Crystal, Symmetry, Theory, Remark, Result
wurtzite indium monophosphide, -, r2SCAN+D3(BJ), -, cell volume V (Z = 2) 101.3 Å³
triclinic Ti₃HfCa₄Si₄O₂₀, P1̄, PBE0, -, cell volume V 377.6 Å³; number of formula units Z 1; volume per atom 11.80 Å³
rhombohedral CaCsN₃O₆, R3, r2SCAN-L, -, cell volume V (hexagonal axes) 500.3 Å³; number of atoms in the cell 33
triclinic ordered Mg₀.₂₅Zn₀.₇₅Cl₂, P1, DFT-LDA, -, cell volume V 270.2 Å³; number of atoms in the cell 12
D0a AlCu₃, -, DFT (PBE), -, cell volume V (8 atoms) 100.4 Å³
Ca2ZnO2I2, C2/m, DFT (PBEsol), -, cell volume V (14 atoms) 306.8 Å³
orthorhombic CdBaS₂, Pnma, r2SCAN+rVV10, -, cell volume V (Z = 4) 421.0 Å³
monoclinic ZrCu₁₂Sr₅Si₆Se₂₄, C2, r2SCANh, -, cell volume V 2220 Å³; number of formula units Z 2
tetragonal gallium monotelluride (GaTe), I4/mmm, r2SCAN+rVV10, -, cell volume V (Z = 4) 197.8 Å³
monoclinic SnTiMg₄O₈, P2/m, r2SCAN meta-GGA, -, cell volume V 148.8 Å³; number of atoms in the cell 14
TlFeF6, Fm-3m, r2SCAN meta-GGA, -, cell volume V (Z = 4) 544.0 Å³
CO2, P42/mnm, PET-OMat-S (machine-learned potential), doubtful: it relaxed to a cell whose proportions differ from the given one's by over 8%, cell volume V (6 atoms) 64.86 Å³; volume per atom 10.81 Å³